With r2SCAN+rVV10, we obtain for the cubic Al(100)/rhombohedral CdCN2(01-12) interface (remark: this method failed a lab check: work of separation) a work of separation W_sep of 0.843 J m⁻².

Calculations on the orthorhombic TiGe2(010)/cubic LaB6(111) interface with r2SCAN+rVV10 yield a work of separation W_sep of 1.49 J m⁻², a shortest film–substrate distance of 2.07 Å and a V_CPD of 0.768 eV.

With r2SCAN+rVV10, we obtain for the orthorhombic Ba2ZnAs2(010)/cubic PbTe(110) interface a work of separation W_sep of 0.62 J m⁻² and a shortest film–substrate distance of 2.77 Å.

Calculations on the trigonal Li2ZrF6(10-11)/monoclinic BiVO4(110) interface with r2SCAN+rVV10 yield a work of separation W_sep of 0.608 J m⁻², a shortest film–substrate distance of 2.17 Å and a potential step due to the interface dipole of 1.98 eV.

With r2SCAN+rVV10, we obtain for the cubic CaF2(110)/orthorhombic NdGaO3(001) interface, lattice match 2 a work of separation W_sep of 1.43 J m⁻², a shortest film–substrate distance of 2.25 Å and a potential step due to the interface dipole of -2.43 eV.

With r2SCAN+rVV10, we obtain for the tetragonal MgF2(100)/cubic La2Hf2O7(110) interface a work of separation W_sep of 0.628 J m⁻², a shortest film–substrate distance of 1.91 Å and a potential step due to the interface dipole of 0.859 eV.

Calculations on the tetragonal IrO2(100)/cubic ThN(110) interface, lattice match 2 with r2SCAN+rVV10 yield a work of separation W_sep of 6.80 J m⁻², a shortest film–substrate distance of 1.84 Å and a V_CPD of 3.10 eV.

With r2SCAN+rVV10, we obtain for R32 Ni3S2(10-11) on I4/mmm Ba3In2O6(001) (remark: this method failed a lab check: work of separation) a work of separation W_sep of 1.39 J m⁻².